cubic Gd4NiGa [F-43m] was studied in PBE+U, where its cell volume V equals 2463 Å³ and its number of atoms in the cell equals 96.
La3Ru2Sn3 [C2/m] was studied in DFT (r2SCAN), where its cell volume V equals 417.6 Å³ and its number of formula units Z equals 2.
SnZrSSe3 [P21/m] was studied in r2SCAN+D3(BJ), where its cell volume V equals 303.6 Å³ and its number of atoms in the cell equals 12.
monoclinic Sc4RhSb [P21/m] was studied in DFT (r2SCAN), where its cell volume V equals 256.9 Å³ and its number of atoms in the cell equals 12.